| Formula | Symmetry | Method | Bulk modulus B_0 [GPa] | measured |
|---|---|---|---|---|
| BiInNa2Br6 | R3 | r2SCAN | 17 | - |
| SnCdAg2Se2S2 | Pm | LDA | 59 | - |
| CsGeBiI6 | P312 | PET-OMAD-S (machine-learned potential) | 9 | - |
| Sn2TiTaSe8 | C2/m | PET-OMat-S (machine-learned potential) | 30 | - |
| ZrSc2 | C2/c | r2SCAN | 66 | - |
| GaNiFe | P3m1 | r2SCAN | 171 | - |
| Os | P63/mmc | HSEsol | 478 | bulk modulus = 406 GPa (hcp, polycrystal, 298 K, isothermal, ultrasonic) |
| AgMg11Ba | C2/m | r2SCAN | 37 | - |
| SrRh2Ge2 | I4/mmm | r2SCAN | 90 | - |
| ZnAuPd | I4mm | HSE06 | 140 | - |
| MoCl3 | P-31c | r2SCAN+U+rVV10 | 19 | - |
| Ti6Na2O13 | C2/m | r2SCAN | 129 | - |
| Sn11Pd12TiLa12 | Amm2 | r2SCAN | 86 | - |
| PdRhLa2 | Amm2 | r2SCAN | 76 | - |
| B2 ZnYb | - | r2SCAN | 49 | - |
| CoFe3Sc2 | P63/mmc | r2SCAN | 123 | - |
| TiLi2O2 | P3m1 | r2SCAN | 68 | - |
| Hf2CO | I41/amd | SevenNet-l3i5 (machine-learned potential) | 262 | - |
| Al3RhLa3Ge2 | P-62m | r2SCAN | 80 | - |
| K2NiF4-type ZrBa2S4 | - | r2SCAN | 60 | - |
| Cd5SeS4 | Cmc21 | r2SCAN+rVV10 | 61 | - |
| La2GaP | Cmcm | r2SCAN | 62 | - |
| W3Tl2O12 | C2/c | r2SCAN+U | 61 | - |
| TmIn | Pm-3m | r2SCAN | 64 | - |
| NiAlON | P4/nmm | r2SCAN | 189 | - |
| Ru6W2B | Fm-3m | r2SCAN | 322 | - |
| AuZr2 | C2/m | r2SCAN | 122 | - |
| Zn2Ti3N | P4132 | PBEsol | 166 | - |
| Mo3TiTa | I4mm | EAM (force field) | 210 | - |
| Nb2CuSi2 | Immm | r2SCAN | 198 | - |
| Zr6PtIn2 | P-62m | r2SCAN | 106 | - |
| CuPd9Sb2 | P4/mmm | r2SCAN | 166 | - |